Simulation summary

| Formula | Space group | System | Method | Remark | Result |
|---|---|---|---|---|---|
| TiRuAl | Amm2 | uniaxial [001] strain of +3%, laterally clamped | r2SCAN+rVV10 | - | mean density of states in a window of roughly ±0.4 eV centred on EF 0.917 states/eV per atom |
| O0.625Al0.25Si0.125 glass | - | H interstitial (H_i), site mean, εF = ε_VBM, chemical potential taken from the total energy of the H2 molecule | DFT (r2SCAN) | the same calculation in HSE06 failed its lab check; a learned potential made the glass | formation energy of the +1 charge state -2.19 eV; formation energy of the 0 charge state 1.93 eV; formation energy of the -1 charge state 3.70 eV |
| TaIrCu4 | F-43m | - | DFT (r2SCAN) | - | enthalpy of formation -0.17 eV atom⁻¹ |
| Mg2MnNbO6 | P1 | - | r2SCAN+U | - | phonon contribution to the Helmholtz free energy (T = 50 K) 71 meV/atom; phonon contribution to the Helmholtz free energy (T = 100 K) 70 meV/atom; phonon contribution to the Helmholtz free energy (T = 200 K) 64 meV/atom; phonon contribution to the Helmholtz free energy (T = 298 K) 50 meV/atom; phonon contribution to the Helmholtz free energy (T = 600 K) -25 meV/atom; phonon contribution to the Helmholtz free energy (T = 1000 K) -181 meV/atom |
| Mn3FeSi4 | R3 | - | DFT (r2SCAN) | - | magnetization M 0.90 μB/atom |
| wurtzite ZnO | P63mc | Cu on Zn's site next to Sn on Zn's site | PBE0 | - | association energy ((Cu_Zn–Sn_Zn)^{••} formed from Cu_Zn^{×} + Sn_Zn^{••}, energy cost of separating the pair) 0.18 eV; association energy ((Cu_Zn–Sn_Zn)^{•} formed from Cu_Zn^{×} + Sn_Zn^{•}, energy cost of separating the pair) 0.72 eV |
| P-3m1 TiS2(0001) on Fd-3m ZnGa2O4(111) | - | - | r2SCAN+rVV10 | - | work of separation 0.951 J/m2; shortest distance across the interface 2.19 Å; potential step due to the interface dipole 0.500 eV |
| Cu2CdGeTe2Se2 | C2 | - | r2SCAN+rVV10 | - | √⟨u_a²⟩ of Ge at 298 K 0.101 Å; square root of the b-axis mean-square displacement of Ge at 298 K 0.104 Å; √⟨u_c²⟩ of Ge at 298 K 0.104 Å; √⟨u_a²⟩ of Te at 298 K 0.114 Å; square root of the b-axis mean-square displacement of Te at 298 K 0.111 Å; √⟨u_c²⟩ of Te at 298 K 0.109 Å |